First-principles data

| Crystal | Space group | Case | Functional | Remark | Result |
|---|---|---|---|---|---|
| Cu4AgAl5 | P4/mmm | uniaxial [110] strain of +1.2% | DFT-PBEsol | doubtful: the cells may differ in a second way, such as a distortion that only some of them made, so their differences needn't come from the stated change | total energy per atom referenced to zero strain 0.144 meV atom⁻¹; tension-positive uniaxial stress 0.035 GPa |
| WMo5N3 | P3m1 | +1% biaxial strain in the (0001) plane | PET-MAD-S 1.6 (machine-learned potential) | - | total energy per atom referenced to zero strain 3.113 meV atom⁻¹; average in-plane stress (tensile positive) 4.185 GPa |
| Pd | Fm-3m | -0.75% biaxial strain in the (111) plane | MEAM (force field) | - | total energy per atom referenced to zero strain 1.564 meV atom⁻¹; average in-plane stress (tensile positive) -2.330 GPa |
| PtN2 | Pa-3 | -0.8% biaxial strain in the (001) plane | DFT-PBEsol | - | total energy per atom referenced to zero strain 3.613 meV atom⁻¹; average in-plane stress (tensile positive) -7.266 GPa |
| lanthanum indate | P6_3/mmc | uniaxial [11-20] strain of -1% | DFT-PBEsol | - | total energy per atom referenced to zero strain 0.656 meV atom⁻¹; tension-positive uniaxial stress -1.360 GPa |
| InAl3Ga2N6 | Cm | biaxial ε∥ = -3%, (001) plane | DFT-PBEsol | - | total energy per atom referenced to zero strain 27.69 meV atom⁻¹; average in-plane stress (tensile positive) -13.46 GPa |
| CdHg2ZnTe4 | P-4m2 | biaxial ε∥ = +1%, (110) plane | GAM | - | total energy per atom referenced to zero strain 0.569 meV atom⁻¹; average in-plane stress (tensile positive) 0.332 GPa |
| zinc oxide | P3m1 | (0001)-plane biaxial strain: +2.4%, cell clamped out of plane | PET-OMat-S (machine-learned potential) | - | total energy per atom referenced to zero strain 12.53 meV atom⁻¹; average in-plane stress (tensile positive) 6.485 GPa |
| Zn3Cd2In2S8 | F222 | biaxial ε∥ = -1.2%, (001) plane | DFT (r2SCAN) | - | total energy per atom referenced to zero strain 1.461 meV atom⁻¹; average in-plane stress (tensile positive) -0.855 GPa |
| tungstenite (tungsten disulfide) | P6_3/mmc | uniaxially strained by -4.5% along [1-100], zero transverse strain | PET-OMAD-S+D3(BJ) (machine-learned potential) | - | total energy per atom referenced to zero strain 30.19 meV atom⁻¹; tension-positive uniaxial stress -13.62 GPa |
| Mg2CdSe2Te | Cmc2_1 | uniaxial [100] strain of -1% | PET-OMat-S (machine-learned potential) | - | total energy per atom referenced to zero strain 0.399 meV atom⁻¹; tension-positive uniaxial stress -0.440 GPa |
| L12 FePt3 | Pm-3m | +1.5% uniaxial strain along [110] | MEAM (force field) | not the ground state | total energy per atom referenced to zero strain 1.845 meV atom⁻¹; tension-positive uniaxial stress 2.680 GPa |
| Cs2CdS2 | Ibam | +1.6% biaxial strain in the (010) plane, other dimensions held | MS1 | - | total energy per atom referenced to zero strain 2.083 meV atom⁻¹; average in-plane stress (tensile positive) 0.689 GPa |
| beryllium oxide | F-43m | (001)-plane biaxial strain: +3%, cell clamped out of plane | Tersoff (force field) | - | total energy per atom referenced to zero strain 19.97 meV atom⁻¹; average in-plane stress (tensile positive) 13.59 GPa |
| Ti4RuPd | P4/mmm | -2% biaxial strain in the (001) plane | MS-PBEl | - | total energy per atom referenced to zero strain 11.88 meV atom⁻¹; average in-plane stress (tensile positive) -4.933 GPa |
| MoIr | Pnma | uniaxially strained by -3% along [001], zero transverse strain | PET-OMAD-S (machine-learned potential) | - | total energy per atom referenced to zero strain 22.10 meV atom⁻¹; tension-positive uniaxial stress -17.08 GPa |